Sc4Cu3Ag (P4/mmm) by r2SCAN -> states at the Fermi level per eV per atom of its element (Sc 3d) 0.79, states at the Fermi level per eV per atom of its element (Cu 3d) 0.11, states at the Fermi level per eV per atom of its element (Ag 4d) 0.055
Y2RuZnC (P4/mmm) by PBEsol -> density of states within about 0.2 eV of the Fermi level 0.316 states/eV per atom, shear modulus (Hill average) 66.01 GPa, Young's modulus (Hill average) 167.2 GPa, elastic constant C11 231.3 GPa, elastic constant C12 26.23 GPa, elastic constant C13 48.80 GPa
C3BrN (P21/m), under 1 GPa pressure by PET-MAD-S 1.6+D3(BJ) (machine-learned potential) -> lowest optical phonon at the zone centre (negative if imaginary) 31.23 cm⁻¹
BaCu3O4 (Cmmm) by r²SCAN shifted to the HSE06 gap -> refractive index at 589 nm (along a) 2.69, refractive index at 589 nm (along b) 2.57, refractive index at 589 nm (along c) 1.82
Na2Mg(SO3)2·2H2O (P-1) by r²SCAN+rVV10 -> field gradient Vzz (Na) -1.16 ×10²¹ V/m², field gradient's asymmetry (Na) 0.48, quadrupole coupling size (Na) 2.91 MHz, highest NQR line (Na) 1.51 MHz, field gradient Vzz (Mg) 0.29 ×10²¹ V/m², field gradient's asymmetry (Mg) 0.82
Li2PbNpCl8 (P-1) by r²SCAN+U -> field gradient Vzz (Li) 0.084 ×10²¹ V/m², field gradient's asymmetry (Li) 0.18, quadrupole coupling size (Li) 0.081 MHz, highest NQR line (Li) 0.041 MHz, field gradient Vzz (Pb) -20.2 ×10²¹ V/m², field gradient's asymmetry (Pb) 0.86
Y2Ag2S2TeSe (P1) by MS0 -> hole mass (harmonic mean over directions) 0.464 m_e
NiPtO4 (Cmmm) by r²SCAN+U -> mean phonon frequency (Ni) 250 cm-1, mean phonon frequency (Pt) 205 cm-1, mean phonon frequency (O) 479 cm-1
YIn3S6 (P21/m), In_S center, Wyck. 2e, frac. coords [0.1, 0.25, 0.45] by DD-RSH-CAM (remark: further charges may be stable; From another starting structure this defect rearranged the whole cell, so a lower form exists, its energies are upper limits, and its levels may be wrong) -> transition level above valence band (+3/+1) 1.63 eV, transition level below conduction band (+3/+1) 0.53 eV, transition level above valence band (+1/0) 1.75 eV, transition level below conduction band (+1/0) 0.41 eV, transition level above valence band (0/-1) 1.84 eV, transition level below conduction band (0/-1) 0.32 eV
Sr2Rh2Al3 (C2/m) by r2SCAN -> resistivity times mean free path along worst axis 35.6 ×10⁻¹⁶ Ω m²
Sc2HfPt3Ge3 (Amm2) by r2SCAN -> plasma frequency 2.91 eV, rms Fermi velocity 2.95 ×10⁵ m/s, resistivity times mean free path 19.0 ×10⁻¹⁶ Ω m², lowest plasma frequency 2.05 eV, highest plasma frequency 3.42 eV, resistivity times mean free path along best axis 15.2 ×10⁻¹⁶ Ω m²
LiCeTiO4 (P4/nmm) by HSE06 -> calculated band gap 1.57 eV